Calculated properties

tetragonal Zr$_{6}$FeCu intermetallic (I4/mmm, #139) by DFT (r2SCAN) => convex hull distance ΔE$_{hull}$ 61 meV atom⁻¹, cohesive energy 5.36 eV/atom, density of states at the Fermi level 0.70 per eV per atom, band-structure Sommerfeld coefficient γ$_{band}$ 13.12 mJ/(mol K²), density 6.95 g/cm³